| Formula | Space group | Theory | Result |
|---|---|---|---|
| AgMgY<sub>2</sub> | Fm-3m, no. 225 | r2SCAN | ω<sub>p</sub> 3.90 eV; √⟨v_F²⟩ 3.98 ×10⁵ m/s; ρ·λ 13.6 ×10⁻¹⁶ Ω m² |
| La2RhCu3As4 | P-4m2 | r2SCAN | ω<sub>p</sub> 3.88 eV; √⟨v_F²⟩ 4.60 ×10⁵ m/s; ρ·λ 17.3 ×10⁻¹⁶ Ω m²; lowest Drude plasma frequency 2.90 eV; largest principal value of ω<sub>p</sub> 4.28 eV; resistivity–mean free path product along the best axis 14.8 ×10⁻¹⁶ Ω m² |
| AsGaN<sub>2</sub>Ti<sub>4</sub> | P-6m2, no. 187 | r2SCAN | ω<sub>p</sub> 2.81 eV; √⟨v_F²⟩ 3.01 ×10⁵ m/s; ρ·λ 21.2 ×10⁻¹⁶ Ω m²; lowest Drude plasma frequency 2.54 eV; largest principal value of ω<sub>p</sub> 2.94 eV; resistivity–mean free path product along the best axis 19.0 ×10⁻¹⁶ Ω m² |
| Pt<sub>2</sub>RhZn<sub>3</sub> | P4/mmm, no. 123 | r2SCAN | ω<sub>p</sub> 5.26 eV; √⟨v_F²⟩ 8.52 ×10⁵ m/s; ρ·λ 16.7 ×10⁻¹⁶ Ω m²; lowest Drude plasma frequency 4.95 eV; largest principal value of ω<sub>p</sub> 5.42 eV; resistivity–mean free path product along the best axis 15.0 ×10⁻¹⁶ Ω m² |
| Eu2OCl3 | C2/m | r2SCAN | ω<sub>p</sub> 0.24 eV; √⟨v_F²⟩ 0.16 ×10⁵ m/s; ρ·λ 162 ×10⁻¹⁶ Ω m²; lowest Drude plasma frequency 0.11 eV; largest principal value of ω<sub>p</sub> 0.37 eV; resistivity–mean free path product along the best axis 77.6 ×10⁻¹⁶ Ω m² |
| MgOSr<sub>3</sub> | Pm-3m, no. 221 | r2SCAN+rVV10 | ω<sub>p</sub> 3.05 eV; √⟨v_F²⟩ 3.81 ×10⁵ m/s; ρ·λ 22.8 ×10⁻¹⁶ Ω m²; spin polarization P of the electric current -2 % |
| AuLuSi | P-6m2, no. 187 | r2SCAN | ω<sub>p</sub> 2.08 eV; √⟨v_F²⟩ 4.94 ×10⁵ m/s; ρ·λ 71.8 ×10⁻¹⁶ Ω m²; lowest Drude plasma frequency 1.65 eV; largest principal value of ω<sub>p</sub> 2.26 eV; resistivity–mean free path product along the best axis 68.4 ×10⁻¹⁶ Ω m² |
| Al<sub>2</sub>CuPt<sub>4</sub>Y | R-3m, no. 166 | r2SCAN | ω<sub>p</sub> 4.83 eV; √⟨v_F²⟩ 5.85 ×10⁵ m/s; ρ·λ 14.3 ×10⁻¹⁶ Ω m²; lowest Drude plasma frequency 3.25 eV; largest principal value of ω<sub>p</sub> 5.45 eV; resistivity–mean free path product along the best axis 11.2 ×10⁻¹⁶ Ω m² |
| SiSr<sub>2</sub>Zn<sub>5</sub> | Cmcm, no. 63 | r2SCAN | ω<sub>p</sub> 3.18 eV; √⟨v_F²⟩ 3.70 ×10⁵ m/s; ρ·λ 20.1 ×10⁻¹⁶ Ω m²; lowest Drude plasma frequency 2.76 eV; largest principal value of ω<sub>p</sub> 3.69 eV; resistivity–mean free path product along the best axis 15.9 ×10⁻¹⁶ Ω m² |
| Cu<sub>3</sub>LaNi<sub>2</sub> | P6/mmm, no. 191 | r2SCAN | ω<sub>p</sub> 3.73 eV; √⟨v_F²⟩ 4.89 ×10⁵ m/s; ρ·λ 18.5 ×10⁻¹⁶ Ω m²; lowest Drude plasma frequency 3.55 eV; largest principal value of ω<sub>p</sub> 4.06 eV; resistivity–mean free path product along the best axis 16.2 ×10⁻¹⁶ Ω m² |
| L21 NdAg2In | - | r2SCAN | ω<sub>p</sub> 4.49 eV; √⟨v_F²⟩ 7.16 ×10⁵ m/s; ρ·λ 18.1 ×10⁻¹⁶ Ω m² |
| La<sub>6</sub>NTe<sub>5</sub> | C2/m, no. 12 | r2SCAN+rVV10 | ω<sub>p</sub> 2.66 eV; √⟨v_F²⟩ 3.57 ×10⁵ m/s; ρ·λ 25.9 ×10⁻¹⁶ Ω m²; lowest Drude plasma frequency 2.55 eV; largest principal value of ω<sub>p</sub> 2.84 eV; resistivity–mean free path product along the best axis 23.7 ×10⁻¹⁶ Ω m² |